Calculated properties

DFT-PBEsol predicts that CoMn₂Si (space group F4̄3m) has a unit-cell volume of 170.8 Å³, a number of formula units Z of 4 and a volume per atom of 10.68 Å³. MACE-MPA-0 (machine-learned potential) predicts that Ag₃AuMg (space group Cmcm) has a unit cell volume of 359.4 Å³, a number of formula units Z of 4 and a volume per atom of 17.97 Å³. r2SCAN+U predicts that trirutile-type nickel tantalate has a volume of the conventional unit cell (18 atoms) of 203.9 Å³. DFT-r2SCAN gives Cr5Se4 (space group I4/m) a unit-cell volume (Z = 2) of 289.4 Å³ and a volume per atom of 16.08 Å³. DFT-r2SCAN predicts that BiCa₂IrO₆ (space group P2₁/c) has a unit cell volume of 264.0 Å³, a number of formula units Z of 2 and a volume per atom of 13.20 Å³. PET-OMat-S (machine-learned potential) predicts that ErNi2Ge2 (space group I4/mmm) has a conventional cell volume of 159.5 Å³ and a number of atoms in the cell of 10. DFT-PBEsol predicts that alpha-titanium(II) oxide has a cell volume V (20 atoms) of 209.0 Å³. DFT-r2SCAN gives C₉CrTa₁₇ (space group P3m1) a unit cell volume (27 atoms) of 368.8 Å³. DFT-r2SCAN gives Co₇Pd (space group P6̄m2) a volume of the unit cell (8 atoms) of 90.32 Å³ and a volume per atom of 11.29 Å³. EAM (force field) gives Co₃FePt₃ (space group R3m) a unit cell volume (hexagonal axes) of 266.0 Å³, a number of atoms in the cell of 21 and a volume per atom of 12.66 Å³. DFT-PBEsol predicts that AsF₄K (space group Pmn2₁) has a cell volume V (Z = 2) of 174.4 Å³ and a volume per atom of 14.53 Å³. r2SCAN+rVV10 gives Cs2ErInBr6 (space group P21/c) a unit cell volume of 772.4 Å³ and a number of formula units Z of 2. Stillinger-Weber (force field) gives CdHgTe₂ (space group P3m1) a conventional cell volume of 270.7 Å³ and a number of formula units Z of 2. r2SCAN+D3(BJ) gives C7H5NS5 (space group P-1) a volume of the conventional unit cell of 493.6 Å³ and a number of atoms in the cell of 36. DFT-r2SCAN gives Cu2Ag6In (space group Immm) a unit cell volume of 297.4 Å³ and a number of atoms in the cell of 18. PET-OMat-S (machine-learned potential) gives tetragonal LaC2 (space group I4/mmm) a cell volume V (Z = 2) of 102.6 Å³. DFT-r2SCAN gives Ag₃Cl₈Na₃Zn (space group R3̄m) a cell volume (hexagonal axes) of 1021 Å³, a number of formula units Z of 3 and a volume per atom of 22.69 Å³. EAM (force field) predicts that FeNi (space group Pm3̄m) has a cell volume of 21.66 Å³ and a number of formula units Z of 1. MACE-MPA-0 (machine-learned potential) predicts that Sn5Pb2Si3 (space group Imm2) (remark: doubtful: it relaxed to a cell whose proportions differ from the given one's by over 8%) has a unit-cell volume (20 atoms) of 632.9 Å³. DFT (LDA) predicts that helium (He) (space group Im3̄m) has a cell volume V (2 atoms) of 20.75 Å³ and a volume per atom of 10.38 Å³. DFT-PBEsol gives BaO₆SnSrZr (space group P4₂/m) a cell volume of 278.0 Å³, a number of formula units Z of 2 and a volume per atom of 13.90 Å³. HSEsol predicts that NiPr (space group Cmcm) has a volume of the unit cell of 171.1 Å³ and a number of formula units Z of 4. MACE-MPA-0 (machine-learned potential) predicts that zircon-type scandium orthovanadate has a conventional cell volume of 294.1 Å³ and a number of formula units Z of 4. PBE+D2 gives NbMo (space group Cmmm) a unit cell volume of 67.21 Å³, a number of atoms in the cell of 4 and a volume per atom of 16.80 Å³.